Simulation summary

1. wurtzite BP: GGA-PBEsol unit cell volume 46.20 Å³, number of atoms in the cell 4
2. BeZn2CdSeTe3 (Pm): PBEsol+D3 unit cell volume (Z = 1) 205.1 Å³
3. ZnGeSe (P3m1): DFT-LDA unit cell volume (3 atoms) 55.14 Å³
4. MoSi2-type HfPd2: r²SCAN unit cell volume (6 atoms) 100.7 Å³, volume per atom 16.79 Å³
5. Zr2CoNiSi2 (C2/m): HSE unit cell volume 175.1 Å³, number of atoms in the cell 12, volume per atom 14.59 Å³
6. MoFeIr2 (P4/mmm): r²SCAN unit cell volume 53.93 Å³, number of atoms in the cell 4
7. Nb2VRu6Zn3 (Immm): r²SCAN unit cell volume (Z = 2) 338.1 Å³, volume per atom 14.09 Å³
8. Ba2As3P3 (Cm): mBEEF unit cell volume 436.6 Å³, number of atoms in the cell 16
9. Tl5AgI4Br2 (Amm2): r²SCAN+rVV10 unit cell volume 977.3 Å³, number of atoms in the cell 24, volume per atom 40.72 Å³
10. LiThCu4 (F-43m): r²SCAN unit cell volume 373.4 Å³, number of formula units Z 4, volume per atom 15.56 Å³
11. Cu2HgSiS3Se (Cm): MACE-MPA-0 (machine-learned potential) unit cell volume (16 atoms) 330.7 Å³
12. LaPt2Cd2 (I4/mmm): r²SCAN unit cell volume 219.6 Å³, number of formula units Z 2
13. anti-NiAs-type NbN: MS2 unit cell volume (Z = 2) 42.29 Å³, volume per atom 10.57 Å³
14. CaFe2Al3 (P4/mmm): GGA-PBEsol (remark: doubtful: it relaxed to a cell whose proportions differ from the given one's by over 8%) unit cell volume (6 atoms) 89.19 Å³
15. In3BNAs3 (Cm): PET-MAD-S 1.6 (machine-learned potential) unit cell volume 340.9 Å³, number of formula units Z 2, volume per atom 21.31 Å³
16. Cd2Zn3S4Se (R3m): GGA-PBEsol unit cell volume (hexagonal axes) 658.6 Å³, number of formula units Z 3
17. Ba2CaC3N6 (C2/m): DFT-LDA unit cell volume (24 atoms) 410.7 Å³
18. In2SeS (P-6m2): SevenNet-l3i5+D3(BJ) (machine-learned potential) unit cell volume (8 atoms) 224.7 Å³
19. SrSe2 (I4/mmm): GGA-PBEsol unit cell volume 171.2 Å³, number of formula units Z 2
20. LiPd (P-6m2): r²SCAN unit cell volume (2 atoms) 27.72 Å³
21. cubic Mg2Si: revPBE+D3 unit cell volume 242.0 Å³, number of atoms in the cell 12, volume per atom 20.17 Å³
22. WMo (Cmmm): GGA-PBEsol unit cell volume 62.17 Å³, number of atoms in the cell 4
23. InScCu2O2Te2 (P4mm): HSE unit cell volume 142.3 Å³, number of formula units Z 1
24. Nb4CoPt3Al4 (Pm): PET-OMAD-S (machine-learned potential) unit cell volume (12 atoms) 183.3 Å³
25. Ca2Au4Al3 (Cmce): r²SCAN unit cell volume (36 atoms) 702.0 Å³, volume per atom 19.50 Å³
26. MnCuGa2 (P4/mmm): MACE-MPA-0 (machine-learned potential) unit cell volume 54.64 Å³, number of atoms in the cell 4
27. Ta5W2 (C2/m): MACE-MPA-0 (machine-learned potential) unit cell volume 245.5 Å³, number of formula units Z 2, volume per atom 17.54 Å³
28. Ag2CdSnSTe3 (Cm): vdW-DF2 unit cell volume (16 atoms) 564.8 Å³
29. Ta5Mo (P-3m1): PET-OMat-S (machine-learned potential) unit cell volume 106.9 Å³, number of atoms in the cell 6
30. Zr4CoNi3Ge4 (I-42m): GGA-PBEsol unit cell volume (Z = 2) 368.8 Å³
31. B2 MgPd: DFT-LDA unit cell volume 30.12 Å³, number of atoms in the cell 2
32. CsRb2Cr3Se6 (Cm): HSE unit cell volume (Z = 2) 610.0 Å³, volume per atom 25.42 Å³